Calculated properties

Within PBEsol+DMFT at 600 K with a fixed double counting, Ti$_5$V$_2$Re [No. 139] (double counting: fixed, kelvin: 600) is found to have a magnetic ions' share of the states at the poorer edge of the gap by DMFT, taken as 0 if there is no gap or a wide band sets it of 0.0 % and an electronic heat capacity coefficient by DMFT of 65.6 mJ/(mol K²).

Within PBEsol+DMFT at 600 K with a fixed double counting, KNi$_4$Se$_4$ [No. 65] (double counting: fixed, kelvin: 600) is found to have a magnetic ions' share of the states at the poorer edge of the gap by DMFT, taken as 0 if there is no gap or a wide band sets it of 0.0 % and an electronic heat capacity coefficient by DMFT of 47.7 mJ/(mol K²).